r²SCAN+rVV10 gives 2H-SnS2 [P-3m1, no. 164] a volume of the conventional unit cell (Z = 1) of 69.24 Å³.